Computed values

According to r²SCAN, monoclinic Ca2CuGe in P21/m has a cell volume V (8 atoms) of 194.8 Å³.
According to r²SCAN, tetragonal TiCoIrCu in P4222 has a cell volume V of 210.6 Å³, a number of atoms in the cell of 16 and a volume per atom of 13.16 Å³.
At the r²SCAN level, LuRu2P2 in I4/mmm shows a cell volume V (Z = 2) of 151.5 Å³.
According to PBE, cubic NiCd3 in Pm-3m has a cell volume V (4 atoms) of 70.41 Å³.